First-principles data

crystal  space group  method  remark  result
PtNi2  I4/mmm  MEAM (force field)  doubtful: it relaxed to a cell whose proportions differ from the given one's by over 8%  cell volume 74.93 Å³; number of atoms in the cell 6
Ca2 O6 Pb1 Ti1  I4/m  MACE-MPA-0 (machine-learned potential)  -  cell volume (Z = 2) 260.4 Å³; volume per atom 13.02 Å³
TiIrP  P-62m  DFT-PBEsol  -  cell volume 123.7 Å³; number of atoms in the cell 9; volume per atom 13.74 Å³
Sc3RhNi2  P4/mmm  r2SCAN+rVV10  -  cell volume 94.51 Å³; number of formula units Z 1
1T-ZrSe2  P-3m1  rev-vdW-DF2  -  cell volume 75.73 Å³; number of formula units Z 1
LaEr2Si4  Immm  DFT (r2SCAN)  -  cell volume (Z = 2) 295.4 Å³
Al3 Li12 Si4  I-43d  DFT (r2SCAN)  -  cell volume 1154 Å³; number of formula units Z 4
Al2 H3 O6 V1  Pnma  r2SCAN+U+rVV10  -  cell volume 371.5 Å³; number of formula units Z 4; volume per atom 7.740 Å³